{"formula": "Mg3 O4 Sr1", "sg": "#221", "xc": "OFR2", "conventional cell volume [Å³]": 94.50, "number of formula units Z": 1, "volume per atom [Å³]": 11.81}
{"formula": "Fe1 Ga2 Ir4 Zn1", "sg": "#123", "xc": "r²SCAN", "conventional cell volume [Å³]": 109.0, "number of formula units Z": 1, "volume per atom [Å³]": 13.63}
{"formula": "Fe2Ga", "sg": "P-3m1", "xc": "GGA-PBEsol", "conventional cell volume [Å³]": 35.57, "number of formula units Z": 1}
{"formula": "Ag2 Cl6 Te1", "sg": "#162", "xc": "r2SCAN+rVV10", "conventional cell volume (9 atoms) [Å³]": 222.0}
{"formula": "AgCuZn4", "sg": "P4/mmm", "xc": "r2SCAN+D3(BJ)", "conventional cell volume [Å³]": 97.47, "number of atoms in the cell": 6, "volume per atom [Å³]": 16.24}
{"formula": "monoclinic lanthanum vanadate", "xc": "optB86b-vdW", "conventional cell volume [Å³]": 332.2, "number of atoms in the cell": 24, "volume per atom [Å³]": 13.84}
{"formula": "Co3 Mn1", "sg": "#225", "xc": "r²SCAN", "conventional cell volume (Z = 4) [Å³]": 184.2}
{"formula": "zinc-blende AlAs", "sg": "F-43m", "xc": "PET-OMAD-S+D3(BJ) (machine-learned potential)", "conventional cell volume (8 atoms) [Å³]": 178.0}
{"formula": "Mg2 N2 Zr1", "sg": "#164", "xc": "rSCAN", "conventional cell volume [Å³]": 67.98, "number of atoms in the cell": 5}
{"formula": "Hf1 N2 V2", "sg": "#71", "xc": "HSE", "conventional cell volume (10 atoms) [Å³]": 113.5}
{"formula": "Ga1 Ni1 O6 Si2", "sg": "#146", "xc": "GGA-PBEsol", "conventional cell volume (hexagonal axes, Z = 3) [Å³]": 270.2}
{"formula": "Be1 Mn2 Pd2", "sg": "#71", "xc": "r²SCAN", "conventional cell volume [Å³]": 136.9, "number of atoms in the cell": 10}
{"formula": "Cl8 Li3 Na5", "sg": "#166", "xc": "r²SCAN", "conventional cell volume (hexagonal axes) [Å³]": 963.4, "number of formula units Z": 3}
{"formula": "Cl6 Co1 Nb1", "sg": "#5", "xc": "r2SCAN+U", "conventional cell volume [Å³]": 409.8, "number of atoms in the cell": 16}
{"formula": "Ga2AlAs2P", "sg": "Imm2", "xc": "GGA-PBEsol", "conventional cell volume [Å³]": 262.8, "number of atoms in the cell": 12, "volume per atom [Å³]": 21.90}
{"formula": "Al1 As1 Ga1 Sb1", "sg": "#25", "xc": "r²SCAN", "conventional cell volume [Å³]": 206.4, "number of formula units Z": 2}
{"formula": "Ra2SrF6", "sg": "Immm", "xc": "r²SCAN", "conventional cell volume (18 atoms) [Å³]": 356.2}
{"formula": "Bi1 O6 Sb1 Y2", "sg": "#146", "xc": "HSE", "remark": "doubtful", "conventional cell volume (hexagonal axes) [Å³]": 534.5, "number of formula units Z": 3}
{"formula": "As1 B5 N2 P2", "sg": "#160", "xc": "HSEsol", "conventional cell volume (hexagonal axes) [Å³]": 286.8, "number of formula units Z": 3}
{"formula": "Cd1 Ge1 Na2 Se2 Te2", "sg": "#5", "xc": "optPBE-vdW", "conventional cell volume (Z = 2) [Å³]": 467.3}
{"formula": "Hf2 Ti7", "sg": "#38", "xc": "AM05", "conventional cell volume (Z = 2) [Å³]": 317.0}
{"formula": "Al8 Cu4 La1", "sg": "#139", "xc": "GGA-PBE", "conventional cell volume [Å³]": 413.4, "number of atoms in the cell": 26}
{"formula": "Ba2PtAu", "sg": "R3m", "xc": "PET-OMat-S (machine-learned potential)", "conventional cell volume (hexagonal axes, Z = 3) [Å³]": 492.7}
{"formula": "Al2 O4 Sn1", "sg": "#63", "xc": "SevenNet-l3i5+D3(BJ) (machine-learned potential)", "conventional cell volume [Å³]": 294.8, "number of formula units Z": 4, "volume per atom [Å³]": 10.53}
{"formula": "TiPtPd2", "sg": "P4/mmm", "xc": "r2SCAN+SOC", "conventional cell volume [Å³]": 59.32, "number of atoms in the cell": 4, "volume per atom [Å³]": 14.83}
{"formula": "Cr1 N5 Ti3 V1", "sg": "#160", "xc": "HSE", "remark": "doubtful", "conventional cell volume (hexagonal axes, Z = 3) [Å³]": 276.1, "volume per atom [Å³]": 9.202}
{"formula": "Cd2 Se1 Te1", "sg": "#166", "xc": "GGA-PBE", "conventional cell volume (hexagonal axes, 12 atoms) [Å³]": 311.5, "volume per atom [Å³]": 25.96}
{"formula": "Pb1 S3 Te1 Zn3", "sg": "#6", "xc": "HSE", "conventional cell volume (Z = 1) [Å³]": 197.5}
{"formula": "Ga1 O1 Ti3", "sg": "#63", "xc": "r²SCAN", "conventional cell volume [Å³]": 268.4, "number of formula units Z": 4}
{"formula": "C1 Ge6 Si1", "sg": "#156", "xc": "PET-MAD-S 1.6 (machine-learned potential)", "conventional cell volume (Z = 1) [Å³]": 157.4}
{"formula": "Zn3InGaO6", "sg": "R3m", "xc": "MACE-MPA-0 (machine-learned potential)", "conventional cell volume (hexagonal axes) [Å³]": 406.9, "number of atoms in the cell": 33}
{"formula": "Mg5 Pd1 Sn1", "sg": "#123", "xc": "PBEsol+SOC", "conventional cell volume (7 atoms) [Å³]": 147.0}